DFT results

compound & symmetry & functional & energy above the ground-state hull [meV/atom] & crystal binding energy relative to isolated atoms [eV/atom] & total DOS at the Fermi energy [per eV per atom] & bare Sommerfeld coefficient [mJ/(mol K²)] & mass per unit volume [g/cc] & spin-orbit-corrected formation energy per atom [eV/atom] \\
\hline
Ni2Rh5Pt & I4/mmm & r2SCAN & 34 & 5.28 & 0.97 & 18.24 & 12.87 & -0.006 \\